Computed values

| Crystal | Symmetry | System | Method | Result |
|---|---|---|---|---|
| Ir2Al5 | P6_3/mmc | (0001) surface plane, top layer Al, then 3 Al and, on the other side, top layer 3 Al, then Ir4Al3 | DFT-r2SCAN | avg. surface energy γs 1.48 J/m^2; average tensile surface stress (τ11 + τ22)/2 1.1 N/m |
| CoNb3S6 | P6_322 | (10-11) surface plane, top layer S, then Nb, S, S, Nb, S and Co and, on the other side, top layer S, then Nb, S, S, Nb, S, S, Nb, S and Co | DFT-r2SCAN | avg. surface energy γs 1.39 J/m^2; average tensile surface stress (τ11 + τ22)/2 0.2 N/m |
| La3Cu4P4O2 | I4/mmm | (001) surface plane, top layer P, then La and, on the other side, top layer 2 Cu, then P | DFT-r2SCAN | avg. surface energy γs 0.81 J/m^2; average tensile surface stress (τ11 + τ22)/2 -0.6 N/m |
| MnRhGe | Ima2 | (011) surface plane, top layer 2 Rh, then 2 Ge, Mn and Mn and, on the other side, top layer Ge, then Mn2Rh2, Ge, 2 Rh, 2 Ge, Mn and Mn | DFT-r2SCAN | avg. surface energy γs 1.83 J/m^2; average tensile surface stress (τ11 + τ22)/2 2.3 N/m |
| CsCl-type MgRh | Pm-3m | (111) surface plane, top layer Mg, then Rh and, on the other side, top layer Rh, then Mg | DFT-r2SCAN | avg. surface energy γs 2.08 J/m^2; average tensile surface stress (τ11 + τ22)/2 1.3 N/m |
| BaIrAl9 | P6_3/mmc | (0001) surface plane, top layer BaIrAl3, then 3 Al and, on the other side, top layer 3 Al, then 3 Al | DFT-r2SCAN | avg. surface energy γs 1.12 J/m^2; average tensile surface stress (τ11 + τ22)/2 2.6 N/m |
| La3Ga5TaO14 | P321 | (10-10) surface plane, top layer 2 O, then O and, on the other side, top layer O, then Ga | DFT-r2SCAN | avg. surface energy γs 0.89 J/m^2; average tensile surface stress (τ11 + τ22)/2 1.4 N/m |
| Cu4Si | I4/m | (110) surface plane, top layer Cu, then Si and, on the other side, top layer Cu, then Cu | DFT-r2SCAN | avg. surface energy γs 1.72 J/m^2; average tensile surface stress (τ11 + τ22)/2 0.8 N/m |
| PtCuSn2 | P-3m1 | (0001) surface plane, top layer Cu, then Sn and, on the other side, top layer Sn, then Pt | DFT-r2SCAN | avg. surface energy γs 1.22 J/m^2; average tensile surface stress (τ11 + τ22)/2 0.3 N/m |
| Y3InO | Ama2 | (011) surface plane, top layer Y, then In | r²SCAN+rVV10 | avg. surface energy γs 1.21 J/m^2; average tensile surface stress (τ11 + τ22)/2 0.6 N/m |
| Aurivillius-phase BaBi2Ta2O9 | I4/mmm | (001) surface plane, top layer 2 O, then Ta and, on the other side, top layer BaO, then 2 O | DFT-r2SCAN | avg. surface energy γs 1.04 J/m^2; occupied surface-state energy relative to the VBM 0.92 eV; bulk CBM minus lowest unoccupied surface-state energy 0.14 eV; average tensile surface stress (τ11 + τ22)/2 3.7 N/m |
| Fe5Si3 | Im-3m | (211) surface plane, top layer Fe2Si2, then Fe3Si and, on the other side, top layer Fe3Si, then Fe2Si2 | DFT-r2SCAN | avg. surface energy γs 2.24 J/m^2; average tensile surface stress (τ11 + τ22)/2 1.5 N/m |
| Y3Mg2Ir2PtZn | Amm2 | (011) surface, ending in YMgPt over Zn and, on the other side, ending in Mg over Ir | DFT-r2SCAN | avg. surface energy γs 1.30 J/m^2; average tensile surface stress (τ11 + τ22)/2 0.8 N/m |
| Eu2Os3B5 | C2 | (20-1) surface plane, top layer B, then Eu and, on the other side, top layer Eu, then Os | DFT-r2SCAN | avg. surface energy γs 1.83 J/m^2; average tensile surface stress (τ11 + τ22)/2 0.7 N/m |
| In3S4 | Fd-3m | (100) surface plane, top layer 2 S, then 2 In and, on the other side, top layer In, then 2 S | DFT-r2SCAN | avg. surface energy γs 0.26 J/m^2; average tensile surface stress (τ11 + τ22)/2 1.4 N/m |
| Sr2PdCuGa4 | Amm2 | (100) surface plane, top layer half a plane of Ga, then Ga and SrCu and, on the other side, top layer half a plane of Ga, then SrPd | DFT-r2SCAN | avg. surface energy γs 1.00 J/m^2; average tensile surface stress (τ11 + τ22)/2 0.2 N/m |
| perovskite SrTaO2N | I4/mcm | (110) surface, ending in Sr2O2 over O and, on the other side, ending in O over Ta2N2 | DFT-r2SCAN | avg. surface energy γs 1.46 J/m^2; occupied surface-state energy relative to the VBM 0.73 eV; bulk CBM minus lowest unoccupied surface-state energy 0.27 eV; average tensile surface stress (τ11 + τ22)/2 1.8 N/m |
| Sc2Mg2CuAgAu2 | P-4m2 | (101) surface, ending in CuAg over 2 Sc and, on the other side, ending in 2 Mg over 2 Au | DFT-r2SCAN | avg. surface energy γs 1.25 J/m^2; average tensile surface stress (τ11 + τ22)/2 0.6 N/m |
| SrNiSi3 | I4mm | (001) surface plane, top layer Sr, then Si and, on the other side, top layer Ni, then 2 Si | DFT-r2SCAN | avg. surface energy γs 1.23 J/m^2; average tensile surface stress (τ11 + τ22)/2 0.4 N/m |
| Ni3Pt4 | R3 | (0001) surface, ending in Ni3Pt4 over Ni3Pt4 | DFT-r2SCAN | avg. surface energy γs 1.72 J/m^2; average tensile surface stress (τ11 + τ22)/2 3.4 N/m |
| shandite-type Co3Sn2S2 | - | (0001) surface plane, top layer Sn, then S and, on the other side, top layer S, then Co3Sn | DFT-r2SCAN | avg. surface energy γs 0.70 J/m^2; average tensile surface stress (τ11 + τ22)/2 1.6 N/m |
| La3In4Ge | I4/mcm | (101) surface plane, top layer Ge, then In and, on the other side, top layer In, then LaIn | DFT-r2SCAN | avg. surface energy γs 0.88 J/m^2; average tensile surface stress (τ11 + τ22)/2 0.0 N/m |
| CeCr2Al20 | Fd-3m | (100) surface plane, top layer 4 Al, then Al and, on the other side, top layer 2 Al, then CeAl4 | DFT-r2SCAN | avg. surface energy γs 1.18 J/m^2; average tensile surface stress (τ11 + τ22)/2 2.3 N/m |
| LaAuAl3 | I4mm | (001) surface plane, top layer half a plane of La, then Al and, on the other side, top layer half a plane of La, then Au | DFT-r2SCAN | avg. surface energy γs 1.63 J/m^2; average tensile surface stress (τ11 + τ22)/2 0.7 N/m |
| WMoFeB2 | Imm2 | (011) surface, ending in half a plane of Fe over MoB and, on the other side, ending in half a plane of Fe over WB | DFT-r2SCAN | avg. surface energy γs 3.53 J/m^2; average tensile surface stress (τ11 + τ22)/2 3.2 N/m |
| Th3Tl5 | Cmcm | (001) surface plane, top layer ThTl3, then Tl and, on the other side, top layer Tl, then 2 Th | DFT-r2SCAN | avg. surface energy γs 1.02 J/m^2; average tensile surface stress (τ11 + τ22)/2 2.0 N/m |
| SrCu2Si | R-3m | (10-11) surface, ending in Sr over Cu and, on the other side, ending in Cu over Si | DFT-r2SCAN | avg. surface energy γs 1.28 J/m^2; average tensile surface stress (τ11 + τ22)/2 0.3 N/m |
| SrPd2GaAl | P4/nmm | (101) surface, ending in 2 Sr over PdGa and, on the other side, ending in PdGa over PdAl | DFT-r2SCAN | avg. surface energy γs 1.10 J/m^2; average tensile surface stress (τ11 + τ22)/2 0.6 N/m |
| alpha-CoC2O4·2H2O | - | (20-1) surface plane, top layer 2 H, then O and CoC2O4 | r²SCAN+U+rVV10 | avg. surface energy γs 0.44 J/m^2; average tensile surface stress (τ11 + τ22)/2 0.4 N/m |
| LaYAg2Sn2 | P3m1 | (0001) surface plane, top layer half a plane of La, then Sn and, on the other side, top layer half a plane of La, then Ag | DFT-r2SCAN | avg. surface energy γs 1.19 J/m^2; average tensile surface stress (τ11 + τ22)/2 0.0 N/m |
| Ca2In | Pnma | (100) surface, ending in Ca over In and, on the other side, ending in Ca over Ca | DFT-r2SCAN | avg. surface energy γs 0.63 J/m^2; average tensile surface stress (τ11 + τ22)/2 0.3 N/m |
| Y2Co17 | R-3m | (11-20) surface plane, top layer 2 Co, then Co and, on the other side, top layer Y2Co5, then 2 Co | DFT-r2SCAN | avg. surface energy γs 2.17 J/m^2; average tensile surface stress (τ11 + τ22)/2 1.3 N/m |